Simulation summary

Nb3Mn2Ga3 [Immm, no. 71] / r2SCAN / energy above hull: 120 meV/atom / cohesive energy: 4.52 eV/atom / states at Fermi level: 0.51 per eV per atom / unenhanced Sommerfeld coefficient: 9.68 mJ/(mol K²) / density: 7.86 g/cm³
Pd4Pt7Cu [P-3m1, no. 164] / r2SCAN / energy above hull: 22 meV/atom / cohesive energy: 5.06 eV/atom / states at Fermi level: 1.59 per eV per atom / unenhanced Sommerfeld coefficient: 45.0 mJ/(mol K²) / density: 17.26 g/cm³ / formation energy with spin-orbit coupling: -0.057 eV/atom
TaNbWMn [P4mm, no. 99] / r2SCAN / energy above hull: 91 meV/atom / cohesive energy: 6.40 eV/atom / states at Fermi level: 0.60 per eV per atom / unenhanced Sommerfeld coefficient: 5.64 mJ/(mol K²) / density: 13.64 g/cm³ / formation energy with spin-orbit coupling: -0.004 eV/atom
NiPdZn2As2 [P-4m2, no. 115] / PBEsol+DMFT / electronic heat capacity coefficient γ: 5.310 mJ/(mol K²)
TaCrP [P-62m, no. 189] / PBEsol+DMFT / electronic heat capacity coefficient γ: 12.069 mJ/(mol K²)
Fe2NiPd [P4/mmm, no. 123] / r2SCAN / energy above hull: 28 meV/atom / cohesive energy: 4.61 eV/atom / states at Fermi level: 0.62 per eV per atom / unenhanced Sommerfeld coefficient: 5.88 mJ/(mol K²) / density: 9.22 g/cm³
SrAgGa [C2/m] / r2SCAN / energy above hull: 43 meV/atom / cohesive energy: 2.90 eV/atom / states at Fermi level: 0.38 per eV per atom / unenhanced Sommerfeld coefficient: 2.73 mJ/(mol K²) / density: 5.93 g/cm³
GaIn2As2Sb [I-4m2, no. 119] / PET-OMAD-S (machine-learned potential) / lowest optical phonon at the zone centre (negative if imaginary): 39.92 cm⁻¹ / mean linear thermal expansion coefficient at 300 K: 5.743 10⁻⁶/K / mean Grüneisen parameter at 300 K: 0.607 / heat capacity at constant pressure at 300 K: 143.52 J/(mol K) / entropy at 298.15 K: 237.78 J/(mol K)
BaAgF4 [I4/mcm, no. 140] / r2SCAN / isochoric heat capacity (50 K): 44.4 J/(mol K) / isochoric heat capacity (100 K): 85.2 J/(mol K) / isochoric heat capacity (200 K): 122.4 J/(mol K) / isochoric heat capacity (298 K): 135.6 J/(mol K) / isochoric heat capacity (600 K): 145.8 J/(mol K) / isochoric heat capacity (1000 K): 148.2 J/(mol K)
Ti12AuSn3 [Pmmm, no. 47] / r2SCAN / energy above hull: 12 meV/atom / cohesive energy: 4.68 eV/atom / states at Fermi level: 0.84 per eV per atom / unenhanced Sommerfeld coefficient: 31.5 mJ/(mol K²) / density: 6.64 g/cm³ / formation energy with spin-orbit coupling: -0.352 eV/atom
perovskite-type GdRh3B / r2SCAN / energy above hull: 0.0 meV/atom / cohesive energy: 6.10 eV/atom / states at Fermi level: 0.44 per eV per atom / unenhanced Sommerfeld coefficient: 5.20 mJ/(mol K²) / density: 10.74 g/cm³
TaRh2Al [Fm-3m] / PBEsol+DMFT / electronic heat capacity coefficient γ: 10.460 mJ/(mol K²)
Rh6CuNiAl4 [I4/mmm], -1.5% biaxial strain in the (100) plane / PBEsol+DMFT / electronic heat capacity coefficient γ: 30.29 mJ/(mol K²)
La2Ir3AuSn4 [P-4m2, no. 115] / r2SCAN / energy above hull: 47 meV/atom / cohesive energy: 5.22 eV/atom / states at Fermi level: 0.55 per eV per atom / unenhanced Sommerfeld coefficient: 12.9 mJ/(mol K²) / density: 11.24 g/cm³ / formation energy with spin-orbit coupling: -0.645 eV/atom
NiRh5Zn6 [Immm, no. 71] / r2SCAN / energy above hull: 0.0 meV/atom / cohesive energy: 3.80 eV/atom / states at Fermi level: 0.44 per eV per atom / unenhanced Sommerfeld coefficient: 12.6 mJ/(mol K²) / density: 10.24 g/cm³
VNi6Ge6 [P6/mmm, no. 191] / PBEsol+DMFT / electronic heat capacity coefficient γ: 48.48 mJ/(mol K²)
La2Nb2O5Se2 [I4/mmm] / r2SCAN / energy above hull: 94 meV/atom / cohesive energy: 6.43 eV/atom / states at Fermi level: 0.19 per eV per atom / unenhanced Sommerfeld coefficient: 5.0 mJ/(mol K²) / density: 5.89 g/cm³
Sc4FeCo3 [I4/mmm, no. 139] / r2SCAN / energy above hull: 78 meV/atom / cohesive energy: 4.55 eV/atom / states at Fermi level: 0.33 per eV per atom / unenhanced Sommerfeld coefficient: 6.32 mJ/(mol K²) / density: 5.43 g/cm³
Ac2GeTe [R-3m, no. 166] / r2SCAN+rVV10 / energy above hull: 0.0 meV/atom / cohesive energy: 5.01 eV/atom / states at Fermi level: 0.05 per eV per atom / unenhanced Sommerfeld coefficient: 0.48 mJ/(mol K²) / density: 7.45 g/cm³ / formation energy with spin-orbit coupling: -1.445 eV/atom
TiVMn2 [Fm-3m] / r2SCAN / energy above hull: 22 meV/atom / cohesive energy: 4.11 eV/atom / states at Fermi level: 0.66 per eV per atom / unenhanced Sommerfeld coefficient: 6.20 mJ/(mol K²) / density: 6.64 g/cm³
Cs2BeVS4 [Fddd, no. 70] / r2SCAN+rVV10 / energy above hull: 46 meV/atom / cohesive energy: 4.18 eV/atom / states at Fermi level: 0.36 per eV per atom / unenhanced Sommerfeld coefficient: 6.80 mJ/(mol K²) / density: 3.31 g/cm³
Ta3FeN [Cmcm] / r2SCAN / energy above hull: 74 meV/atom / cohesive energy: 7.27 eV/atom / states at Fermi level: 0.57 per eV per atom / unenhanced Sommerfeld coefficient: 6.65 mJ/(mol K²) / density: 14.77 g/cm³ / formation energy with spin-orbit coupling: -0.609 eV/atom
Pd2AuBi2 [C2/m, no. 12] / r2SCAN / energy above hull: 89 meV/atom / cohesive energy: 3.39 eV/atom / states at Fermi level: 0.44 per eV per atom / unenhanced Sommerfeld coefficient: 5.25 mJ/(mol K²) / density: 12.78 g/cm³ / formation energy with spin-orbit coupling: -0.094 eV/atom
BaGa2Te2Se2 [Cccm] / r2SCAN+rVV10 / vibrational entropy (50 K): 53.2 J/(mol K) / vibrational entropy (100 K): 126.7 J/(mol K) / vibrational entropy (200 K): 228.9 J/(mol K) / vibrational entropy (298 K): 294.0 J/(mol K) / vibrational entropy (600 K): 413.7 J/(mol K) / vibrational entropy (1000 K): 502.6 J/(mol K)